| compound | space group | system | theory | remark | result |
|---|---|---|---|---|---|
| SbTeI | No. 12 | (0 0 1) surface | r2SCAN+D4 | - | surface energy σ 0.20 J/m² |
| Gd2Zr2O7 | No. 12 | 155Gd Mössbauer spectrum | DFT (r2SCAN) | - | isomer shift δ at the Gd site referred to a source embedded in SmPd3 0.52 mm/s; electric quadrupole interaction parameter eQV_zz for gadolinium -6.46 mm/s; Vzz(Gd) -14.7 ×10²¹ V/m²; Gd quadrupolar asymmetry parameter ηQ 0.34 |
| A15 V3Co | - | Co–V antisite pair, charge: 0 | DFT (r2SCAN) | - | total energy change on exchanging the positions of two nearby atoms 1.11 eV |
| Ti2RuCu | No. 123 | - | DFT (r2SCAN) | - | C_abs/V of a small sphere in water (400–700 nm) 11 μm²/μm³; C_abs/V of a small sphere in water (700–1350 nm) 5.1 μm²/μm³ |
| ordered In0.5Al0.5N | No. 122 | hole-type charge carriers | r2SCAN+SOC | - | S (300 K, doping 1e+18 cm⁻³) 585 μV/K; S (300 K, doping 1e+19 cm⁻³) 392 μV/K; S (300 K, doping 1e+20 cm⁻³) 229 μV/K; S (300 K, doping 1e+21 cm⁻³) 116 μV/K |
| Rb2IClF6 | No. 1 | - | DFT (r2SCAN) | - | Vzz(I) -26.9 ×10²¹ V/m²; I quadrupolar asymmetry parameter ηQ 0.19; absolute value of the nuclear quadrupole coupling constant of iodine 447 MHz; highest I NQR frequency 133 MHz; Vzz(Cl) 4.54 ×10²¹ V/m²; Cl quadrupolar asymmetry parameter ηQ 0.19 |
| HfTiSe4 | P2/m | - | r2SCAN+D3(BJ) | - | wavenumber of the lowest-lying optical phonon at the Brillouin zone centre (negative if imaginary) -47.98 cm-1 |
| Co5Ga8 | No. 221 | - | DFT (r2SCAN) | - | rigidity modulus 61 GPa; elastic modulus (E) 158 GPa |
| FrKAgAuTe2 | P-3m1 | 2 + 2 superlattice | DFT-PBEsol | - | cell volume per atom 33.7 Å³/atom |
| AuP | No. 74 | - | hybrid DFT (HSE06) | doubtful: it includes the strain energy of another functional's geometry | formation enthalpy -0.12 eV/atom |
| LaY7Sc2 | No. 71 | - | DFT (r2SCAN) | - | second-order elastic constant C44 17.3 GPa; second-order elastic constant C55 28.3 GPa; second-order elastic constant C66 27.0 GPa |
| BiRuTe | No. 14 | - | r2SCAN+rVV10 | - | density 10.39 g/cm³; E_hull (compound itself excluded from the hull) -29 meV/atom; crystal binding energy relative to isolated atoms 4.15 eV/atom |